Calculated properties

We ran HSE06 hybrid DFT on a Zn<sub>In</sub> center in zinc blende indium(III) phosphide and found that its net spin moment at charge -1 is 0 μ_B.